A (100)-oriented surface of Ru2Th [Fd-3m, No. 227] (terminated by Th over 2 Ru and, on the other side, terminated by 2 Ru over Th) was studied in DFT-r2SCAN, where its average surface energy equals 1.91 J m⁻² and its mean tensile surface stress averaged over in-plane directions equals 2.3 N/m.
Within DFT-r2SCAN, a (100)-oriented surface of half-Heusler yttrium platinum antimonide (terminated by YSb over Pt and, on the other side, terminated by Pt over YSb) is found to have an average surface energy of 1.27 J m⁻² and a mean tensile surface stress averaged over in-plane directions of 0.1 N/m.
A (101)-oriented surface of CoCu2O2S2Sr2 [I4/mmm, No. 139] (terminated by half a plane of Sr over O and, on the other side, terminated by half a plane of Sr over Cu) was studied in DFT-r2SCAN, where its average surface energy equals 0.91 J m⁻², its empty surface state depth below E_C equals 0.17 eV and its mean tensile surface stress averaged over in-plane directions equals 0.5 N/m.